Simulation summary

Ta7Si (P2/m) by r²SCAN -> unit cell volume (Z = 4) 558.1 Å³, volume per atom 17.44 Å³
Fe3Co3Ni (Fmm2) by GGA-PBEsol -> unit cell volume 303.2 Å³, number of atoms in the cell 28
Na2AlGaSe4 (I-42m) by GGA-PBEsol -> unit cell volume (16 atoms) 358.2 Å³
Sc2Ta2N (P4/nmm) by r²SCAN -> unit cell volume (Z = 2) 169.3 Å³
Mg2Cd4S4TeSe (Cm) by r2SCAN-L -> unit cell volume (Z = 2) 638.5 Å³
Rb4ZnSb2 (R-3m) by HSE06 -> unit cell volume (hexagonal axes, Z = 3) 1018 Å³, volume per atom 48.48 Å³
Ga4SbAs3 (Pm) by PET-OMat-S+D3(BJ) (machine-learned potential) -> unit cell volume 194.9 Å³, number of formula units Z 1
CaZnGa3 (I-4m2) by GGA-PBEsol -> unit cell volume 187.3 Å³, number of formula units Z 2, volume per atom 18.73 Å³
β-lithium metatitanate (C2/c) by r2SCAN+U -> unit cell volume (Z = 8) 423.8 Å³
Rh3Sn (Fmmm) by PET-MAD-S 1.6 (machine-learned potential) -> unit cell volume 239.7 Å³, number of formula units Z 4
indium nitride by SevenNet-l3i5+D3(BJ) (machine-learned potential) -> unit cell volume 63.15 Å³, number of formula units Z 2
gold (Im-3m) by r²SCAN -> unit cell volume 35.85 Å³, number of atoms in the cell 2
BaPt2As2 (I4/mmm) by r²SCAN -> unit cell volume (Z = 4) 420.2 Å³
Ni2PdF6 (P4_2/mnm) by r2SCAN+U -> unit cell volume 217.4 Å³, number of formula units Z 2
Ta4N5 (I4/m) by SevenNet-l3i5 (machine-learned potential) -> unit cell volume (Z = 2) 204.5 Å³, volume per atom 11.36 Å³
HfW3S4O4 (Cmmm) by GGA-PBE -> unit cell volume 365.5 Å³, number of formula units Z 2, volume per atom 15.23 Å³